{"compound": "RbPbIO6", "space_group": "P6_322", "method": "r2SCANh", "energy of formation [eV/atom]": -0.8}
{"compound": "Ba2CuHfSe5", "space_group": "Cmc21", "method": "r2SCAN+rVV10", "energy of formation [eV/atom]": -1.6}
{"compound": "Cu2AgAl3O6", "space_group": "C2/m", "method": "vdW-DF-cx", "remark": "doubtful: it includes the strain energy of another functional's geometry", "energy of formation [eV/atom]": -2.1}
{"compound": "hexagonal YSi2", "method": "r2SCAN-L", "energy of formation [eV/atom]": -0.5}
{"compound": "Mg2NiO4", "space_group": "Cmmm", "method": "r2SCAN", "energy of formation [eV/atom]": -2.2}
{"compound": "ReFe2Si3", "space_group": "Cmmm", "method": "PBEsol", "energy of formation [eV/atom]": -0.2}
{"compound": "LaCuSb2O5", "space_group": "Pc", "method": "r2SCAN+rVV10", "energy of formation [eV/atom]": -1.9}
{"compound": "BaPt2As2", "space_group": "I4/mmm", "method": "r2SCAN", "energy of formation [eV/atom]": -0.8}